| formula | symmetry | case | theory | result |
|---|---|---|---|---|
| vacancy-ordered double perovskite rubidium hexachloroplatinate | - | - | rev-vdW-DF2 | calculated bandgap 1.64 eV |
| Li6OsO6 | R-3 | - | r2SCAN meta-GGA | principal component of the electric field gradient at the lithium site -0.135 ×10²¹ V/m²; modulus of the lithium nuclear quadrupole coupling e²Qq/h 0.130 MHz; highest ν_NQR(Li) 0.067 MHz; principal component of the electric field gradient at the oxygen site 6.67 ×10²¹ V/m²; η of the EFG at O 0.27 |
| Ba2La4Sb3O2 | I4/mmm | neutral O interstitial, 33-atom cell | GGA-PBEsol | DOS within ~0.4 eV of EF 0.359 states/eV per atom |
| zirconium germanate (ZrGeO4) | Cm | - | MACE-MPA-0 (machine-learned potential) | ΔEf -2.52 eV per atom |